DFT results

r2SCAN predicts that AlRhF6 [#148] has a cell volume V (hexagonal axes) of 266.6 Å³ and a number of atoms in the cell of 24.